[r2SCAN] Pd₄Pt₂Ge₃ in #38: average distance from Pd to its 10 nearest neighbors = 2.786 Å